DFT results

Sb5Te4 (P-3m1) by vdW-DF-cx → total magnetic moment per formula unit 0.00 μB
Y2Fe3Ir (P63/mmc) by PBE → total magnetic moment per formula unit 0.00 μB
AcMn7O12 (Im-3) by r²SCAN → total magnetic moment per formula unit 28.0 μB
NiMnSe2 (P-3m1) by r²SCAN → total magnetic moment per formula unit 3.0 μB
Zr3Os (Cmcm) by r²SCAN → total magnetic moment per formula unit 0.00 μB
NaNbO2 (P63/mmc) by r²SCAN → total magnetic moment per formula unit 0.00 μB
KThAsSe (R3m) by r²SCAN → total magnetic moment per formula unit 0.00 μB
Mg2OsRuO8 (P2) by HSE03 (remark: another spin order may be lower) → total magnetic moment per formula unit 2.00 μB
Hf4Ta5C6 (Cm) by PBEsol → total magnetic moment per formula unit 0.00 μB
SiOSe (Pnma) by rev-vdW-DF2 → total magnetic moment per formula unit 0.00 μB
AgGaV2O7 (P-1) by r2SCAN+U → total magnetic moment per formula unit 0.00 μB
YCo3Ga2 (P6/mmm) by r²SCAN → total magnetic moment per formula unit 0.00 μB
K2CuAs (Cmcm) by HSE06 → total magnetic moment per formula unit 0.00 μB
Ca3Fe2O5Cl2 (I4/mmm) by r2SCAN+U+rVV10 → total magnetic moment per formula unit 0.00 μB
Sr2BiVO6 (P4/mmm) by PBE+U (remark: not the ground state) → total magnetic moment per formula unit 1.01 μB
YPdGa2 (Cmcm) by PBEsol → total magnetic moment per formula unit 0.00 μB